| formula | space group | case | functional | remark | result |
|---|---|---|---|---|---|
| TlSnIF2 | P21/m | - | r2SCAN+rVV10 | - | electric field gradient V_zz at Tl -6.66 ×10²¹ V/m²; asymmetry parameter of the electric field gradient at Tl 0.06; electric field gradient V_zz at Sn -24.0 ×10²¹ V/m²; asymmetry parameter of the electric field gradient at Sn 0.29; electric field gradient V_zz at I 9.85 ×10²¹ V/m²; asymmetry parameter of the electric field gradient at I 0.52 |
| La2Cu4AlSn3 | P-4m2 | neutral missing copper atom (site 2 of 3), relative to the pure elements, supercell of 30 atoms | optB88-vdW | doubtful: it includes the strain energy of another functional's geometry | ΔE_f 0.47 eV |
| MnRh8Pt2 | C2/m | - | r2SCAN | - | nearest-neighbour Rh–Rh distance 2.65 Å; first-neighbor distance r(Mn–Rh) 2.67 Å; first-neighbor distance r(Rh–Pt) 2.69 Å |
| Sb0.4S0.32Se0.28 glass | - | - | r2SCAN+rVV10 | a learned potential made the glass; this method failed its lab check; its conductivities tend to be low | κ_AF(300 K) 0.181 W/(m K); thermal diffusivity (300 K) 0.134 mm²/s |
| Ca2Zn3GaAl4 | P-4m2 | - | r2SCAN | - | electric field gradient V_zz at Ca 1.21 ×10²¹ V/m²; asymmetry parameter of the electric field gradient at Ca 0.34; Ca quadrupolar coupling constant C_Q (absolute value) 1.20 MHz; max. NQR freq. (Ca) 0.254 MHz; electric field gradient V_zz at Ga -4.60 ×10²¹ V/m²; asymmetry parameter of the electric field gradient at Ga 0.00 |
| 3C-SiC | - | migration of the manganese interstitial, +2 charge state, unpaired electrons: 5 | RPA+ on HSE06's orbitals | this method missed its lab check | activation energy for 3D migration 2.59 eV |
| Ca2Ni | C2/m | - | r2SCAN+rVV10 | - | V/N 27.4 Å³ per atom |
| Zn2GaPN4 | I-4 | gallium self-interstitial | r2SCAN with HSE06 band edges | - | charge-state transition level (+/0) referenced to the VBM 3.37 eV; donor ionization energy (+/0) 0.52 eV |
| ordered In1.5Ga0.5O3 | Ia-3 | cobalt-for-gallium substitution | r2SCAN with HSE06 band edges | - | charge-state transition level (2+/+) referenced to the VBM 0.38 eV; charge-state transition level (2+/+) under the CBM 2.37 eV; charge-state transition level (+/0) referenced to the VBM 1.23 eV; donor ionization energy (+/0) 1.51 eV; acceptor ionization energy (0/−) 2.56 eV |
| CsCaMnCl5 | C2/c | - | HSE06 | - | calculated E_g 5.71 eV |
| Sc6NiRu | I4/mmm | - | r2SCAN | - | ω_p 2.36 eV; root mean square (RMS) electron velocity on the Fermi surface 2.59 ×10⁵ m/s; ρ_0λ product 24.7 ×10⁻¹⁶ Ω m²; minimum plasma energy ħω_p 2.08 eV; Drude plasma energy (maximum over directions) 2.49 eV; product of resistivity and electron mean free path along the most favourable axis 22.7 ×10⁻¹⁶ Ω m² |
| Mg8Pt2In | C2/m | - | r2SCAN | - | electric field gradient V_zz at In -9.09 ×10²¹ V/m²; asymmetry parameter of the electric field gradient at In 0.72; In quadrupolar coupling constant C_Q (absolute value) 170 MHz; max. NQR freq. (In) 27.0 MHz |
| K2Cr2VS6 | C2/m | - | r2SCAN | - | on-site magnetic moment m_Cr 2.76 Bohr magnetons; on-site magnetic moment m_V 1.16 Bohr magnetons |
| AgMgVO4 | Pnma | hole transport | r2SCAN+SOC | - | peak thermoelectric power factor per relaxation time at 300 K 23 ×10¹⁰ W/(m K² s); peak thermoelectric power factor per relaxation time at 600 K 34 ×10¹⁰ W/(m K² s); peak thermoelectric power factor per relaxation time at 900 K 37 ×10¹⁰ W/(m K² s) |
| Rb2KYbF6 | P21/c | - | HSE06 | - | calculated E_g 6.81 eV |
| He | Fm-3m | at p = 4 GPa | PBEsol0 | - | calculated E_g^dir 22.34 eV |
| ScNiSi3 | Cmmm | - | r2SCAN | - | mean Bader charge on scandium atoms 1.58 e; mean Bader charge on nickel atoms -1.24 e; mean Bader charge on silicon atoms -0.11 e |
| CaRhPtSi2 | I-4m2 | - | r2SCAN | - | mean Bader charge on calcium atoms 1.41 e; mean Bader charge on rhodium atoms -0.83 e; mean Bader charge on platinum atoms -1.48 e; mean Bader charge on silicon atoms 0.45 e |
| ordered Hf0.5Zr0.5O2 | Pc | complex formed by a tungsten-for-hafnium substitution and an aluminum-for-zirconium substitution, atomically ordered alloy | r2SCAN | some electrons of Al_Zr–W_Hf(-4) may be the host's own | charge-state transition level (3−/4−) referenced to the VBM 4.36 eV |
| Lu5GaS9 | P-1 | - | r2SCAN | - | energy above the hull (EAH) 0.0 meV/atom; E_coh 5.48 eV atom⁻¹; crystallographic density D_x 5.71 g/cm3 |
| Zr2TiN | Immm | (103) slab | the study of adsorption in HSE06+D4 (starting from r2SCAN's structures) | - | H adsorption energy (HSE06+D4) -1.21 eV |
| interface of InAs1−xSbx (x = 0.75) with InSb grown on In0.8125Ga0.1875Sb(001) | - | - | HSE06+SOC | a layer has next to no gap | CBO (second layer − the first layer) 0.312 eV; VBO (first layer − the second layer) -0.122 eV; calculated E_g(first layer) -0.090 eV; calculated E_g(second layer) 0.100 eV |
| Ti5Si3 | P6_3/mcm | (10-12) slab | r2SCAN | - | surface energy γ 2.14 J/m2 |
| Ca2PdO4 | Cmmm | - | r2SCAN | - | ε(0) 10.3 |